HSE06 hybrid DFT gives AuCuIn6La6Pt4 (space group P-62m) a unit-cell volume of 433.7 Å³ and a number of formula units Z of 1.
SevenNet-0 (machine-learned potential) gives CoCu5Pd3 (space group Imm2) a unit-cell volume of 234.7 Å³, a number of atoms in the cell of 18 and a volume per atom of 13.04 Å³.